DFT results

With DFT-r2SCAN, we obtain for SrMgAg4In2 in #166 a wavelength of the reflectance dip of 540 nm and a reflectance R(λ_dip) of 55 %. Calculations on ZrIn6 in Fm-3m with rSCAN yield an electronic density of states near the Fermi level (within about 0.2 eV) of 0.501 states/eV per atom.